crystal  symmetry  theory  result
Pd15Ca2Sr2  R-3m, no. 166  DFT-r2SCAN  energy above hull (E_hull) 44 meV per atom; E_coh 4.09 eV per atom; DOS at E_F 0.90 per eV per atom; unrenormalized Sommerfeld coefficient γ_0 40.1 mJ/(mol K²); crystal density 8.93 g/cc
GaSc4PSe2  P2/m, no. 10  DFT-r2SCAN  energy above hull (E_hull) 71 meV per atom; E_coh 4.93 eV per atom; DOS at E_F 0.24 per eV per atom; unrenormalized Sommerfeld coefficient γ_0 4.48 mJ/(mol K²); crystal density 4.50 g/cc
Rh6YP4  P-6m2, no. 187  DFT-r2SCAN  energy above hull (E_hull) 54 meV per atom; E_coh 5.55 eV per atom; DOS at E_F 0.41 per eV per atom; unrenormalized Sommerfeld coefficient γ_0 10.7 mJ/(mol K²); crystal density 8.85 g/cc
Pd8Fe2V  C2/m, no. 12  DFT-r2SCAN  energy above hull (E_hull) 19 meV per atom; E_coh 4.44 eV per atom; DOS at E_F 0.62 per eV per atom; unrenormalized Sommerfeld coefficient γ_0 16.2 mJ/(mol K²); crystal density 10.59 g/cc
GaFeCr2N  P4/mmm, no. 123  DFT-r2SCAN  energy above hull (E_hull) 186 meV per atom; E_coh 4.08 eV per atom; DOS at E_F 0.56 per eV per atom; unrenormalized Sommerfeld coefficient γ_0 6.60 mJ/(mol K²); crystal density 6.70 g/cc
Ag2Ca  Imma, no. 74  DFT-r2SCAN  energy above hull (E_hull) 0.0 meV per atom; E_coh 2.89 eV per atom; DOS at E_F 0.36 per eV per atom; unrenormalized Sommerfeld coefficient γ_0 2.52 mJ/(mol K²); crystal density 6.15 g/cc
Ba3Pd3Ge  Cmcm  DFT-r2SCAN  energy above hull (E_hull) 89 meV per atom; E_coh 3.78 eV per atom; DOS at E_F 0.68 per eV per atom; unrenormalized Sommerfeld coefficient γ_0 11.13 mJ/(mol K²); crystal density 6.92 g/cc
Ca4Bi2Sb  I-42d  r2SCAN+rVV10  energy above hull (E_hull) 11 meV per atom; E_coh 3.48 eV per atom; DOS at E_F 0.68 per eV per atom; unrenormalized Sommerfeld coefficient γ_0 11.27 mJ/(mol K²); crystal density 5.36 g/cc; SOC-corrected formation energy -1.095 eV per atom
Co2YLa2B2N3  I4/mmm, no. 139  DFT-r2SCAN  energy above hull (E_hull) 52 meV per atom; E_coh 5.95 eV per atom; DOS at E_F 0.24 per eV per atom; unrenormalized Sommerfeld coefficient γ_0 5.6 mJ/(mol K²); crystal density 6.90 g/cc
SrBa2  Cm, no. 8  DFT-r2SCAN  energy above hull (E_hull) 0.0 meV per atom; E_coh 2.01 eV per atom; DOS at E_F 0.42 per eV per atom; unrenormalized Sommerfeld coefficient γ_0 3.00 mJ/(mol K²); crystal density 3.16 g/cc
Al7PdBa2  P-4m2, no. 115  DFT-r2SCAN  energy above hull (E_hull) 63 meV per atom; E_coh 3.70 eV per atom; DOS at E_F 0.45 per eV per atom; unrenormalized Sommerfeld coefficient γ_0 10.6 mJ/(mol K²); crystal density 4.10 g/cc
CuPd5Mn2  I4/mmm, no. 139  DFT-r2SCAN  energy above hull (E_hull) 21 meV per atom; E_coh 4.21 eV per atom; DOS at E_F 0.53 per eV per atom; unrenormalized Sommerfeld coefficient γ_0 9.92 mJ/(mol K²); crystal density 10.15 g/cc
Al2Pd2La  P4/nmm, no. 129  DFT-r2SCAN  energy above hull (E_hull) 0.0 meV per atom; E_coh 4.75 eV per atom; DOS at E_F 0.71 per eV per atom; unrenormalized Sommerfeld coefficient γ_0 8.35 mJ/(mol K²); crystal density 6.83 g/cc
BaSrMg10  Pmmm  DFT-r2SCAN  energy above hull (E_hull) 19 meV per atom; E_coh 1.81 eV per atom; DOS at E_F 0.56 per eV per atom; unrenormalized Sommerfeld coefficient γ_0 15.7 mJ/(mol K²); crystal density 2.27 g/cc
V2IrCsO8  P-3, no. 147  DFT-r2SCAN  energy above hull (E_hull) 54 meV per atom; E_coh 5.31 eV per atom; DOS at E_F 0.14 per eV per atom; unrenormalized Sommerfeld coefficient γ_0 3.8 mJ/(mol K²); crystal density 4.37 g/cc; SOC-corrected formation energy -2.006 eV per atom
Au3Ir2Ti3  P-62m, no. 189  DFT-r2SCAN  energy above hull (E_hull) 24 meV per atom; E_coh 5.48 eV per atom; DOS at E_F 0.64 per eV per atom; unrenormalized Sommerfeld coefficient γ_0 12.08 mJ/(mol K²); crystal density 14.25 g/cc; SOC-corrected formation energy -0.671 eV per atom
Ga3AgLa2  P3m1, no. 156  DFT-r2SCAN  energy above hull (E_hull) 56 meV per atom; E_coh 3.84 eV per atom; DOS at E_F 0.18 per eV per atom; unrenormalized Sommerfeld coefficient γ_0 2.64 mJ/(mol K²); crystal density 6.85 g/cc
Os2NiK3O9  P-3m1, no. 164  r2SCAN+U  energy above hull (E_hull) 39 meV per atom; DOS at E_F 0.17 per eV per atom; unrenormalized Sommerfeld coefficient γ_0 6.1 mJ/(mol K²); crystal density 6.47 g/cc; SOC-corrected formation energy -1.505 eV per atom
Rh5Mg2Si2Sb  P4/mbm, no. 127  DFT-r2SCAN  energy above hull (E_hull) 37 meV per atom; E_coh 4.97 eV per atom; DOS at E_F 0.26 per eV per atom; unrenormalized Sommerfeld coefficient γ_0 6.2 mJ/(mol K²); crystal density 8.04 g/cc; SOC-corrected formation energy -0.719 eV per atom
La2PtAs2  P63/mmc  r2SCAN+rVV10  energy above hull (E_hull) 10 meV per atom; E_coh 5.74 eV per atom; DOS at E_F 0.13 per eV per atom; unrenormalized Sommerfeld coefficient γ_0 1.50 mJ/(mol K²); crystal density 8.23 g/cc; SOC-corrected formation energy -1.592 eV per atom
RhSc2La  P4/mmm, no. 123  DFT-r2SCAN  energy above hull (E_hull) 74 meV per atom; E_coh 4.84 eV per atom; DOS at E_F 1.10 per eV per atom; unrenormalized Sommerfeld coefficient γ_0 10.40 mJ/(mol K²); crystal density 5.88 g/cc
Pt4Sb  Imma, no. 74  DFT-r2SCAN  energy above hull (E_hull) 114 meV per atom; E_coh 5.15 eV per atom; DOS at E_F 0.50 per eV per atom; unrenormalized Sommerfeld coefficient γ_0 5.90 mJ/(mol K²); crystal density 17.83 g/cc; SOC-corrected formation energy -0.058 eV per atom
VTiCuS4  Pmma, no. 51  DFT-r2SCAN  energy above hull (E_hull) 0.0 meV per atom; E_coh 4.78 eV per atom; DOS at E_F 0.26 per eV per atom; unrenormalized Sommerfeld coefficient γ_0 4.27 mJ/(mol K²); crystal density 3.94 g/cc
SrCa2Zn  P4mm  DFT-r2SCAN  energy above hull (E_hull) 31 meV per atom; E_coh 1.96 eV per atom; DOS at E_F 0.93 per eV per atom; unrenormalized Sommerfeld coefficient γ_0 8.76 mJ/(mol K²); crystal density 2.69 g/cc
Fe4Rh5  I4/mmm  DFT-r2SCAN  energy above hull (E_hull) 142 meV per atom; E_coh 5.16 eV per atom; DOS at E_F 0.81 per eV per atom; unrenormalized Sommerfeld coefficient γ_0 17.10 mJ/(mol K²); crystal density 10.19 g/cc
Sr3Pt4Ga7  C2/m  DFT-r2SCAN  energy above hull (E_hull) 84 meV per atom; E_coh 4.19 eV per atom; DOS at E_F 0.34 per eV per atom; unrenormalized Sommerfeld coefficient γ_0 11.2 mJ/(mol K²); crystal density 9.17 g/cc; SOC-corrected formation energy -0.747 eV per atom
Al2Pt2La  P4/nmm, no. 129  DFT-r2SCAN  energy above hull (E_hull) 13 meV per atom; E_coh 5.69 eV per atom; DOS at E_F 0.75 per eV per atom; unrenormalized Sommerfeld coefficient γ_0 8.85 mJ/(mol K²); crystal density 9.93 g/cc; SOC-corrected formation energy -1.183 eV per atom
Sr3In4Al2  Cm  DFT-r2SCAN  energy above hull (E_hull) 20 meV per atom; E_coh 2.96 eV per atom; DOS at E_F 0.26 per eV per atom; unrenormalized Sommerfeld coefficient γ_0 5.49 mJ/(mol K²); crystal density 5.07 g/cc
TaY2B6  P6/mmm, no. 191  DFT-r2SCAN  energy above hull (E_hull) 24 meV per atom; E_coh 6.64 eV per atom; DOS at E_F 0.20 per eV per atom; unrenormalized Sommerfeld coefficient γ_0 4.23 mJ/(mol K²); crystal density 7.17 g/cc; SOC-corrected formation energy -0.708 eV per atom
CrMoTa6  I4/mmm, no. 139  DFT-r2SCAN  energy above hull (E_hull) 56 meV per atom; E_coh 7.12 eV per atom; DOS at E_F 0.98 per eV per atom; unrenormalized Sommerfeld coefficient γ_0 18.40 mJ/(mol K²); crystal density 15.07 g/cc; SOC-corrected formation energy -0.016 eV per atom
Zn2Ru2LaC  P4/mmm, no. 123  DFT-r2SCAN  energy above hull (E_hull) 0.0 meV per atom; E_coh 4.84 eV per atom; DOS at E_F 0.46 per eV per atom; unrenormalized Sommerfeld coefficient γ_0 6.54 mJ/(mol K²); crystal density 8.47 g/cc
Au3Ge2Bi2  C2/m, no. 12  r2SCAN+rVV10  energy above hull (E_hull) 123 meV per atom; E_coh 3.40 eV per atom; DOS at E_F 0.37 per eV per atom; unrenormalized Sommerfeld coefficient γ_0 6.09 mJ/(mol K²); crystal density 11.29 g/cc; SOC-corrected formation energy 0.115 eV per atom